DFT results

formula	symmetry	functional	result
tetragonal Ca2PoTe	P4/mmm, #123	r²SCAN	cell volume (Z = 1) 135.2 Å³; volume per atom 33.80 Å³
rhombohedral Li8SiAs	R-3m, #166	GGA-PBE	cell volume (hexagonal axes, Z = 3) 454.5 Å³
hexagonal LaZrGe3	P63/mmc, #194	r²SCAN	cell volume (10 atoms) 222.9 Å³
rock-salt hafnium nitride	-	LDA	cell volume 88.92 Å³; number of formula units Z 4
hexagonal WMoSe2Te2	P-6m2, #187	rev-vdW-DF2	cell volume 137.3 Å³; number of formula units Z 1
monoclinic Ce2W9O27	P2/m, #10	r²SCAN	cell volume (Z = 1) 514.9 Å³
cubic calcium metagermanate perovskite	-	HSE	cell volume (Z = 1) 51.93 Å³
Ta4MoCr	P4/mmm	GGA-PBEsol	cell volume 96.82 Å³; number of atoms in the cell 6